monoclinic Al₂La₃Sn₄ (space group C2/m)
functional: r²SCAN
plasma frequency: 3.51 eV
root-mean-square Fermi velocity: 5.10 ×10⁵ m/s
resistivity–mean free path product (ρλ): 21.7 ×10⁻¹⁶ Ω m²
minimum unscreened plasma frequency: 2.94 eV
highest plasma frequency ωp in any direction: 3.97 eV
ρλ product along the best axis: 17.9 ×10⁻¹⁶ Ω m²

orthorhombic Al₃Ca₂Ge (space group Pmm2)
functional: r²SCAN
plasma frequency: 3.69 eV
root-mean-square Fermi velocity: 5.73 ×10⁵ m/s
resistivity–mean free path product (ρλ): 21.9 ×10⁻¹⁶ Ω m²
minimum unscreened plasma frequency: 3.36 eV
highest plasma frequency ωp in any direction: 4.04 eV
ρλ product along the best axis: 18.1 ×10⁻¹⁶ Ω m²

orthorhombic Co₂MnY₂ (space group Immm)
functional: r²SCAN
plasma frequency: 2.12 eV
root-mean-square Fermi velocity: 2.55 ×10⁵ m/s
resistivity–mean free path product (ρλ): 30.3 ×10⁻¹⁶ Ω m²
minimum unscreened plasma frequency: 1.62 eV
highest plasma frequency ωp in any direction: 2.59 eV
ρλ product along the best axis: 21.4 ×10⁻¹⁶ Ω m²

orthorhombic Cu₂GeTe₃ (space group Imm2)
functional: r2SCAN+rVV10
plasma frequency: 1.49 eV
root-mean-square Fermi velocity: 3.74 ×10⁵ m/s
resistivity–mean free path product (ρλ): 92.2 ×10⁻¹⁶ Ω m²
minimum unscreened plasma frequency: 1.17 eV
highest plasma frequency ωp in any direction: 1.84 eV
ρλ product along the best axis: 66.9 ×10⁻¹⁶ Ω m²

tetragonal BiIn₂Pd₈ (space group P4/mmm)
functional: r²SCAN
plasma frequency: 4.18 eV
root-mean-square Fermi velocity: 6.84 ×10⁵ m/s
resistivity–mean free path product (ρλ): 21.2 ×10⁻¹⁶ Ω m²
minimum unscreened plasma frequency: 4.17 eV
highest plasma frequency ωp in any direction: 4.18 eV
ρλ product along the best axis: 20.6 ×10⁻¹⁶ Ω m²

Ca3RuGa3Ge2 (space group P-62m)
functional: r²SCAN
plasma frequency: 3.44 eV
root-mean-square Fermi velocity: 3.85 ×10⁵ m/s
resistivity–mean free path product (ρλ): 18.3 ×10⁻¹⁶ Ω m²
minimum unscreened plasma frequency: 2.65 eV
highest plasma frequency ωp in any direction: 3.77 eV
ρλ product along the best axis: 15.7 ×10⁻¹⁶ Ω m²

Pd8Cu2Au3 (space group P2/m)
functional: r²SCAN
plasma frequency: 3.56 eV
root-mean-square Fermi velocity: 2.76 ×10⁵ m/s
resistivity–mean free path product (ρλ): 13.6 ×10⁻¹⁶ Ω m²
minimum unscreened plasma frequency: 2.99 eV
highest plasma frequency ωp in any direction: 3.97 eV
ρλ product along the best axis: 10.4 ×10⁻¹⁶ Ω m²

tetragonal CrMo₄Ta₃ (space group P4/mmm)
functional: r²SCAN
plasma frequency: 6.68 eV
root-mean-square Fermi velocity: 7.55 ×10⁵ m/s
resistivity–mean free path product (ρλ): 8.84 ×10⁻¹⁶ Ω m²
minimum unscreened plasma frequency: 5.77 eV
highest plasma frequency ωp in any direction: 7.10 eV
ρλ product along the best axis: 7.88 ×10⁻¹⁶ Ω m²

SrRu2Zn2C (space group P4/mmm)
functional: r²SCAN
plasma frequency: 2.87 eV
root-mean-square Fermi velocity: 3.43 ×10⁵ m/s
resistivity–mean free path product (ρλ): 23.6 ×10⁻¹⁶ Ω m²
minimum unscreened plasma frequency: 2.83 eV
highest plasma frequency ωp in any direction: 2.94 eV
ρλ product along the best axis: 21.7 ×10⁻¹⁶ Ω m²

monoclinic Se₄TaTi (space group P2/m)
functional: r2SCAN+rVV10
plasma frequency: 3.45 eV
root-mean-square Fermi velocity: 5.32 ×10⁵ m/s
resistivity–mean free path product (ρλ): 22.5 ×10⁻¹⁶ Ω m²
minimum unscreened plasma frequency: 1.09 eV
highest plasma frequency ωp in any direction: 4.37 eV
ρλ product along the best axis: 14.3 ×10⁻¹⁶ Ω m²

monoclinic In₂ScTe₄Y (space group P2/m)
functional: r2SCAN+rVV10
plasma frequency: 0.83 eV
root-mean-square Fermi velocity: 3.20 ×10⁵ m/s
resistivity–mean free path product (ρλ): 305 ×10⁻¹⁶ Ω m²
minimum unscreened plasma frequency: 0.81 eV
highest plasma frequency ωp in any direction: 0.85 eV
ρλ product along the best axis: 243 ×10⁻¹⁶ Ω m²

orthorhombic CuIn₅La₆ (space group Cmmm)
functional: r²SCAN
plasma frequency: 2.37 eV
root-mean-square Fermi velocity: 2.83 ×10⁵ m/s
resistivity–mean free path product (ρλ): 31.3 ×10⁻¹⁶ Ω m²
minimum unscreened plasma frequency: 2.29 eV
highest plasma frequency ωp in any direction: 2.50 eV
ρλ product along the best axis: 28.6 ×10⁻¹⁶ Ω m²

triclinic Ag₂Cl₈CsZr (space group P1̄)
functional: r2SCAN+rVV10
plasma frequency: 1.08 eV
root-mean-square Fermi velocity: 2.27 ×10⁵ m/s
resistivity–mean free path product (ρλ): 97.8 ×10⁻¹⁶ Ω m²
minimum unscreened plasma frequency: 0.09 eV
highest plasma frequency ωp in any direction: 1.85 eV
ρλ product along the best axis: 33.6 ×10⁻¹⁶ Ω m²

Y3CuGe2 (space group Pnma)
functional: r²SCAN
plasma frequency: 1.40 eV
root-mean-square Fermi velocity: 1.77 ×10⁵ m/s
resistivity–mean free path product (ρλ): 47.6 ×10⁻¹⁶ Ω m²
minimum unscreened plasma frequency: 1.01 eV
highest plasma frequency ωp in any direction: 1.60 eV
ρλ product along the best axis: 37.4 ×10⁻¹⁶ Ω m²

tetragonal Ni₅Pt₃ (space group P4/mmm)
functional: r²SCAN
plasma frequency: 6.58 eV
root-mean-square Fermi velocity: 4.32 ×10⁵ m/s
resistivity–mean free path product (ρλ): 6.41 ×10⁻¹⁶ Ω m²
minimum unscreened plasma frequency: 5.78 eV
highest plasma frequency ωp in any direction: 6.95 eV
ρλ product along the best axis: 5.64 ×10⁻¹⁶ Ω m²

tetragonal Au₂Ca₂In (space group P4/mbm)
functional: r²SCAN
plasma frequency: 4.79 eV
root-mean-square Fermi velocity: 6.30 ×10⁵ m/s
resistivity–mean free path product (ρλ): 14.6 ×10⁻¹⁶ Ω m²
minimum unscreened plasma frequency: 4.76 eV
highest plasma frequency ωp in any direction: 4.85 eV
ρλ product along the best axis: 14.3 ×10⁻¹⁶ Ω m²

orthorhombic CuLa₂Pt₃ (space group Fmmm)
functional: r²SCAN
plasma frequency: 3.16 eV
root-mean-square Fermi velocity: 3.70 ×10⁵ m/s
resistivity–mean free path product (ρλ): 20.5 ×10⁻¹⁶ Ω m²
minimum unscreened plasma frequency: 3.07 eV
highest plasma frequency ωp in any direction: 3.31 eV
ρλ product along the best axis: 17.5 ×10⁻¹⁶ Ω m²

Y3Pd4Ge6 (space group P21/m)
functional: r²SCAN
plasma frequency: 3.55 eV
root-mean-square Fermi velocity: 5.03 ×10⁵ m/s
resistivity–mean free path product (ρλ): 21.1 ×10⁻¹⁶ Ω m²
minimum unscreened plasma frequency: 2.28 eV
highest plasma frequency ωp in any direction: 4.75 eV
ρλ product along the best axis: 12.3 ×10⁻¹⁶ Ω m²

monoclinic Ge₄In₂Sr₃ (space group C2/m)
functional: r²SCAN
plasma frequency: 1.11 eV
root-mean-square Fermi velocity: 4.09 ×10⁵ m/s
resistivity–mean free path product (ρλ): 181 ×10⁻¹⁶ Ω m²
minimum unscreened plasma frequency: 0.67 eV
highest plasma frequency ωp in any direction: 1.49 eV
ρλ product along the best axis: 117 ×10⁻¹⁶ Ω m²

tetragonal Co₂HfP₂ (space group I4/mmm)
functional: r²SCAN
plasma frequency: 2.77 eV
root-mean-square Fermi velocity: 4.57 ×10⁵ m/s
resistivity–mean free path product (ρλ): 30.4 ×10⁻¹⁶ Ω m²
minimum unscreened plasma frequency: 2.49 eV
highest plasma frequency ωp in any direction: 3.25 eV
ρλ product along the best axis: 23.0 ×10⁻¹⁶ Ω m²

orthorhombic B₄MgY (space group Pbam)
functional: r²SCAN
plasma frequency: 4.10 eV
root-mean-square Fermi velocity: 7.19 ×10⁵ m/s
resistivity–mean free path product (ρλ): 23.0 ×10⁻¹⁶ Ω m²
minimum unscreened plasma frequency: 2.84 eV
highest plasma frequency ωp in any direction: 5.84 eV
ρλ product along the best axis: 11.5 ×10⁻¹⁶ Ω m²

TiV3W2 (space group P-3m1)
functional: r²SCAN
plasma frequency: 2.74 eV
root-mean-square Fermi velocity: 2.84 ×10⁵ m/s
resistivity–mean free path product (ρλ): 20.5 ×10⁻¹⁶ Ω m²
minimum unscreened plasma frequency: 2.18 eV
highest plasma frequency ωp in any direction: 2.99 eV
ρλ product along the best axis: 18.0 ×10⁻¹⁶ Ω m²

fluorite-type DyH₂
functional: r²SCAN
plasma frequency: 4.84 eV
root-mean-square Fermi velocity: 7.06 ×10⁵ m/s
resistivity–mean free path product (ρλ): 14.9 ×10⁻¹⁶ Ω m²

rhombohedral Ga₃Pt₃Y (space group R3̄)
functional: r²SCAN
plasma frequency: 2.89 eV
root-mean-square Fermi velocity: 4.73 ×10⁵ m/s
resistivity–mean free path product (ρλ): 30.6 ×10⁻¹⁶ Ω m²
minimum unscreened plasma frequency: 2.68 eV
highest plasma frequency ωp in any direction: 2.99 eV
ρλ product along the best axis: 29.3 ×10⁻¹⁶ Ω m²

Mg2AlSi (space group P21/m)
functional: r²SCAN
plasma frequency: 4.58 eV
root-mean-square Fermi velocity: 8.03 ×10⁵ m/s
resistivity–mean free path product (ρλ): 20.7 ×10⁻¹⁶ Ω m²
minimum unscreened plasma frequency: 3.31 eV
highest plasma frequency ωp in any direction: 5.30 eV
ρλ product along the best axis: 15.8 ×10⁻¹⁶ Ω m²

C40 Si₂Ta
functional: r²SCAN
plasma frequency: 3.65 eV
root-mean-square Fermi velocity: 4.91 ×10⁵ m/s
resistivity–mean free path product (ρλ): 19.7 ×10⁻¹⁶ Ω m²
minimum unscreened plasma frequency: 3.34 eV
highest plasma frequency ωp in any direction: 4.20 eV
ρλ product along the best axis: 19.5 ×10⁻¹⁶ Ω m²
experiment: plasma energy 3.45 eV (optical)

rhombohedral CaCu₉Sr₂ (space group R3̄m)
functional: r²SCAN
plasma frequency: 4.10 eV
root-mean-square Fermi velocity: 4.76 ×10⁵ m/s
resistivity–mean free path product (ρλ): 16.2 ×10⁻¹⁶ Ω m²
minimum unscreened plasma frequency: 3.90 eV
highest plasma frequency ωp in any direction: 4.47 eV
ρλ product along the best axis: 14.3 ×10⁻¹⁶ Ω m²

tetragonal Al₂Ge₂La (space group I4/mmm)
functional: r²SCAN
plasma frequency: 4.89 eV
root-mean-square Fermi velocity: 7.07 ×10⁵ m/s
resistivity–mean free path product (ρλ): 15.2 ×10⁻¹⁶ Ω m²
minimum unscreened plasma frequency: 4.08 eV
highest plasma frequency ωp in any direction: 6.20 eV
ρλ product along the best axis: 9.90 ×10⁻¹⁶ Ω m²

hexagonal B₃Ru₇ (space group P6₃mc)
functional: r²SCAN
plasma frequency: 2.69 eV
root-mean-square Fermi velocity: 1.91 ×10⁵ m/s
resistivity–mean free path product (ρλ): 15.0 ×10⁻¹⁶ Ω m²
minimum unscreened plasma frequency: 2.49 eV
highest plasma frequency ωp in any direction: 3.06 eV
ρλ product along the best axis: 12.1 ×10⁻¹⁶ Ω m²

tetragonal AlCu₃Pt₄ (space group I4/mmm)
functional: r²SCAN
plasma frequency: 5.28 eV
root-mean-square Fermi velocity: 6.23 ×10⁵ m/s
resistivity–mean free path product (ρλ): 12.0 ×10⁻¹⁶ Ω m²
minimum unscreened plasma frequency: 5.21 eV
highest plasma frequency ωp in any direction: 5.42 eV
ρλ product along the best axis: 11.9 ×10⁻¹⁶ Ω m²

monoclinic Ga₄Ge₆Yb₃ (space group C2/m)
functional: r²SCAN
plasma frequency: 1.52 eV
root-mean-square Fermi velocity: 2.83 ×10⁵ m/s
resistivity–mean free path product (ρλ): 66.9 ×10⁻¹⁶ Ω m²
minimum unscreened plasma frequency: 0.81 eV
highest plasma frequency ωp in any direction: 2.06 eV
ρλ product along the best axis: 38.8 ×10⁻¹⁶ Ω m²

monoclinic AgS₃YYb (space group C2/m)
functional: r²SCAN
plasma frequency: 0.82 eV
root-mean-square Fermi velocity: 1.28 ×10⁵ m/s
resistivity–mean free path product (ρλ): 216 ×10⁻¹⁶ Ω m²
minimum unscreened plasma frequency: 0.53 eV
highest plasma frequency ωp in any direction: 0.94 eV
ρλ product along the best axis: 176 ×10⁻¹⁶ Ω m²